## CuMg$_{2}$GaTe$_{4}$ (space group I$\bar{4}$2m)
r²SCAN+rVV10 results
contribution of {001} to the surface area of the equilibrium crystal shape (ECS): 1.4 %